Q: What does DFT (PBEsol) give for Li2Ti3VN6 [C2/m]?
A: The rigidity modulus is 175 GPa and the Young's modulus is 415 GPa.

Task: estimate the PBE+U result for hexagonal CrH.
Answer: polycrystalline shear modulus G 47.3 GPa, E (polycrystalline average) 117 GPa, Poisson coefficient ν in the isotropic approximation 0.235, C11 152 GPa, C12 48.5 GPa and C13 33.0 GPa

Task: estimate the DFT (r2SCAN) result for the (10-10) PtTe surface [P63/mmc].
Answer: γ_surf 0.41 J/m^2

Q: What does PET-OMat-S+D3(BJ) (machine-learned potential) give for C [Fd-3m] (ε_biax = +3% in the (110) plane, all other strains zero)?
A: The strain energy E_s is 36.20 meV per atom and the average in-plane stress (tensile positive) is 32.25 GPa.

Q: What does DFT (r2SCAN) give for CuInAl4S8 [R3m]?
A: The effective mass of electrons in the (001) plane is 0.56 m₀ and the electron effective mass along c is 0.38 m₀.

Task: estimate the DFT (r2SCAN) result for M-fergusonite TmNbO4.
Answer: rigidity modulus 66.9 GPa, Young's modulus 177 GPa, Poisson coefficient 0.32, density 7.61 g cm⁻³, bulk modulus −V(∂P/∂V) 161 GPa and universal anisotropy factor A_U 0.89

Task: estimate the r2SCANh result for Ag2HgGeSe3S [P1].
Answer: average volume per atom 25.3 Å³ per atom

Q: What does r2SCAN+rVV10 give for W2SeS3 [Pm]?
A: The in-plane m_e* is 0.61 m₀, the electron density-of-states effective mass is 1.3 m₀, the effective density of states at the conduction band edge at 300 K is 3.8e+19 cm⁻³, the energy separation between the two lowest conduction bands is 0.14 eV, the valence-band hole effective mass is 0.72 m₀ and the in-plane hole effective mass m*_h,∥ is 0.69 m₀.

Q: What does hybrid DFT (HSE06) give for BaTa(BF4)F6 [P2/c]?
A: The computed electronic band gap is 8.25 eV.

Task: estimate the hybrid DFT (HSE06) result for Sn6Si3Ge [R3m] ([11-20] axis strained uniaxially by +1%).
Answer: average volume per atom 29.1 Å³ per atom

Q: What does r2SCAN+rVV10 give for C8H12I2 [C2/c]?
A: The ∂E_g/∂p is -114 meV/GPa, the computed derivative of the band gap with respect to ln V is 1.02 eV, the computed dE_g^dir/d ln V is 0.49 eV and the bulk modulus −V(∂P/∂V) is 9.0 GPa.

Q: What does Boltzmann equation in r2SCAN+U give for KNaMnO2 [Cccm]?
A: The proportion of κ_lat due to intermode phonon tunnelling at 300 K (Boltzmann transport, r²SCAN+U) is 29.61 % and the average phonon linewidth-to-frequency ratio at 300 K from the Boltzmann transport equation with r2SCAN+U is 5.18 %.